Calculations on Pd₈Sb₂Te (C2/m) with r2SCAN yield an unscreened Drude plasma frequency ħω_p of 3.75 eV, a minimum Drude plasma frequency over polarization directions of 2.84 eV, a LSPR quality factor −ε′/ε″ (λ = 633 nm) of 0.26, a solar energy absorption of an opaque layer of 40 %, a luminous transmittance of a 10 nm thick film of 34 % and an energy width ΔE of the hyperbolic window of 0.00 eV. Calculations on Y6AgGa5 (Cmmm) with r2SCAN yield an unscreened Drude plasma frequency ħω_p of 2.88 eV, a minimum Drude plasma frequency over polarization directions of 2.76 eV, a lowest-energy plasmon of 13.29 eV, a LSPR quality factor −ε′/ε″ (λ = 633 nm) of 0.06, a solar energy absorption of an opaque layer of 42 % and a luminous transmittance of a 10 nm thick film of 19 %. With r2SCAN, we obtain for Pd8In2Al (Immm) an unscreened Drude plasma frequency ħω_p of 5.05 eV, a minimum Drude plasma frequency over polarization directions of 4.47 eV, a LSPR quality factor −ε′/ε″ (λ = 633 nm) of 0.58, a solar energy absorption of an opaque layer of 34 %, a luminous transmittance of a 10 nm thick film of 29 % and an energy width ΔE of the hyperbolic window of 0.00 eV. Calculations on Zr₄C₂AsS (P6̄m2) with r2SCAN yield an unscreened Drude plasma frequency ħω_p of 3.67 eV, a minimum Drude plasma frequency over polarization directions of 2.05 eV, a lowest-energy plasmon of 19.68 eV, a solar energy absorption of an opaque layer of 50 %, a luminous transmittance of a 10 nm thick film of 37 % and an energy width ΔE of the hyperbolic window of 0.00 eV. With r2SCAN, we obtain for Pu₅Si₃ (I4/mcm) an unscreened Drude plasma frequency ħω_p of 1.56 eV, a minimum Drude plasma frequency over polarization directions of 0.75 eV, a lowest-energy plasmon of 14.26 eV, a solar energy absorption of an opaque layer of 48 %, a luminous transmittance of a 10 nm thick film of 22 % and an energy width ΔE of the hyperbolic window of 0.00 eV. With r2SCAN, we obtain for Y3Pd7P4 (C2/m) an unscreened Drude plasma frequency ħω_p of 2.59 eV, a minimum Drude plasma frequency over polarization directions of 2.15 eV, a lowest-energy plasmon of 16.10 eV, a solar energy absorption of an opaque layer of 51 %, a luminous transmittance of a 10 nm thick film of 31 % and an energy width ΔE of the hyperbolic window of 0.00 eV. With r2SCAN, we obtain for Y6ZnSi2 (Immm) an unscreened Drude plasma frequency ħω_p of 1.36 eV, a minimum Drude plasma frequency over polarization directions of 1.19 eV, a lowest-energy plasmon of 13.38 eV, a solar energy absorption of an opaque layer of 48 %, a luminous transmittance of a 10 nm thick film of 28 % and an energy width ΔE of the hyperbolic window of 0.00 eV. With r2SCAN, we obtain for FeNp₂N₃ (Immm) an unscreened Drude plasma frequency ħω_p of 2.91 eV, a minimum Drude plasma frequency over polarization directions of 2.27 eV, a lowest-energy plasmon of 14.04 eV, a solar energy absorption of an opaque layer of 56 %, a luminous transmittance of a 10 nm thick film of 44 % and an energy width ΔE of the hyperbolic window of 0.00 eV. With r2SCAN, we obtain for SmPd₃S₄ (Pm3̄n) an unscreened Drude plasma frequency ħω_p of 2.50 eV, a lowest-energy plasmon of 19.24 eV, a solar energy absorption of an opaque layer of 62 %, a luminous transmittance of a 10 nm thick film of 36 % and an avg. Im ε_inter for λ from 800 to 2500 nm of 7.5. Calculations on Er₂Mg₂Ru (I4/mmm) with r2SCAN yield an unscreened Drude plasma frequency ħω_p of 4.67 eV, a minimum Drude plasma frequency over polarization directions of 4.36 eV, a lowest-energy plasmon of 12.32 eV, a LSPR quality factor −ε′/ε″ (λ = 633 nm) of 0.33, a solar energy absorption of an opaque layer of 39 % and a luminous transmittance of a 10 nm thick film of 25 %. With r2SCAN, we obtain for V₂MoCo (P4/mmm) an unscreened Drude plasma frequency ħω_p of 4.68 eV, a minimum Drude plasma frequency over polarization directions of 4.50 eV, a lowest-energy plasmon of 15.34 eV, a LSPR quality factor −ε′/ε″ (λ = 633 nm) of 0.08, a solar energy absorption of an opaque layer of 35 % and a luminous transmittance of a 10 nm thick film of 12 %. Calculations on La₄Te₃ (I4̄3d) with r2SCAN+rVV10 yield an unscreened Drude plasma frequency ħω_p of 1.18 eV, a lowest-energy plasmon of 12.09 eV, a LSPR quality factor −ε′/ε″ (λ = 633 nm) of 1.2, a solar energy absorption of an opaque layer of 43 %, a luminous transmittance of a 10 nm thick film of 65 % and an avg. Im ε_inter for λ from 800 to 2500 nm of 50. Calculations on K₄PdO₄ (I4/m) with r2SCAN yield an unscreened Drude plasma frequency ħω_p of 1.03 eV, a minimum Drude plasma frequency over polarization directions of 0.24 eV, a lowest-energy plasmon of 0.98 eV, an interband absorption edge of 5.35 eV, a spectral width of the transmission window above the plasmon of 4.37 eV and a solar energy absorption of an opaque layer of 79 %. Calculations on ScMg₂Rh (I4/mmm) with r2SCAN yield an unscreened Drude plasma frequency ħω_p of 4.42 eV, a minimum Drude plasma frequency over polarization directions of 4.34 eV, a lowest-energy plasmon of 11.82 eV, a LSPR quality factor −ε′/ε″ (λ = 633 nm) of 0.61, a solar energy absorption of an opaque layer of 35 % and a luminous transmittance of a 10 nm thick film of 35 %. With r2SCAN, we obtain for Zr₃RuO (Cmcm) an unscreened Drude plasma frequency ħω_p of 3.03 eV, a minimum Drude plasma frequency over polarization directions of 2.77 eV, a lowest-energy plasmon of 9.97 eV, a solar energy absorption of an opaque layer of 45 %, a luminous transmittance of a 10 nm thick film of 23 % and an energy width ΔE of the hyperbolic window of 0.00 eV. With r2SCAN, we obtain for Mg₆Ir₅Cu (Cmmm) an unscreened Drude plasma frequency ħω_p of 5.62 eV, a minimum Drude plasma frequency over polarization directions of 5.07 eV, a lowest-energy plasmon of 16.44 eV, a LSPR quality factor −ε′/ε″ (λ = 633 nm) of 0.76, a solar energy absorption of an opaque layer of 30 % and a luminous transmittance of a 10 nm thick film of 31 %. With r2SCAN, we obtain for SrYRh₄ (F4̄3m) an unscreened Drude plasma frequency ħω_p of 4.48 eV, a lowest-energy plasmon of 9.19 eV, a LSPR quality factor −ε′/ε″ (λ = 633 nm) of 0.90, a solar energy absorption of an opaque layer of 33 %, a luminous transmittance of a 10 nm thick film of 28 % and an avg. Im ε_inter for λ from 800 to 2500 nm of 52. With r2SCAN, we obtain for LaMg₂Ga₂ (P4/mmm) an unscreened Drude plasma frequency ħω_p of 5.17 eV, a minimum Drude plasma frequency over polarization directions of 4.78 eV, a lowest-energy plasmon of 12.20 eV, a LSPR quality factor −ε′/ε″ (λ = 633 nm) of 0.64, a solar energy absorption of an opaque layer of 37 % and a luminous transmittance of a 10 nm thick film of 31 %. With r2SCAN, we obtain for Ba₄AuIn₂ (I4/mmm) an unscreened Drude plasma frequency ħω_p of 2.62 eV, a minimum Drude plasma frequency over polarization directions of 1.67 eV, a lowest-energy plasmon of 8.69 eV, a LSPR quality factor −ε′/ε″ (λ = 633 nm) of 0.48, a solar energy absorption of an opaque layer of 43 % and a luminous transmittance of a 10 nm thick film of 43 %. Calculations on ScRhGa₂ (Cmcm) with r2SCAN yield an unscreened Drude plasma frequency ħω_p of 4.97 eV, a minimum Drude plasma frequency over polarization directions of 4.70 eV, a lowest-energy plasmon of 15.60 eV, a LSPR quality factor −ε′/ε″ (λ = 633 nm) of 0.25, a solar energy absorption of an opaque layer of 41 % and a luminous transmittance of a 10 nm thick film of 33 %. With r2SCAN, we obtain for Mg₈Ir₂Cu (C2/m) an unscreened Drude plasma frequency ħω_p of 4.73 eV, a minimum Drude plasma frequency over polarization directions of 4.31 eV, a lowest-energy plasmon of 13.35 eV, a LSPR quality factor −ε′/ε″ (λ = 633 nm) of 0.38, a solar energy absorption of an opaque layer of 33 % and a luminous transmittance of a 10 nm thick film of 24 %. With r2SCAN, we obtain for Ca₂Ir₂Si₂B (C2/m) an unscreened Drude plasma frequency ħω_p of 3.25 eV, a minimum Drude plasma frequency over polarization directions of 2.00 eV, a lowest-energy plasmon of 17.07 eV, a solar energy absorption of an opaque layer of 54 %, a luminous transmittance of a 10 nm thick film of 37 % and an energy width ΔE of the hyperbolic window of 0.00 eV. Calculations on Mg7Zn5 (C2/m) with r2SCAN yield an unscreened Drude plasma frequency ħω_p of 6.26 eV, a minimum Drude plasma frequency over polarization directions of 5.58 eV, a lowest-energy plasmon of 11.60 eV, a LSPR quality factor −ε′/ε″ (λ = 633 nm) of 1.4, a solar energy absorption of an opaque layer of 18 % and a luminous transmittance of a 10 nm thick film of 13 %. With r2SCAN, we obtain for Hf₃Ir₅B₂ (P4/mbm) an unscreened Drude plasma frequency ħω_p of 4.91 eV, a minimum Drude plasma frequency over polarization directions of 0.90 eV, a lowest-energy plasmon of 21.44 eV, a solar energy absorption of an opaque layer of 44 %, a luminous transmittance of a 10 nm thick film of 21 % and an energy width ΔE of the hyperbolic window of 1.56 eV.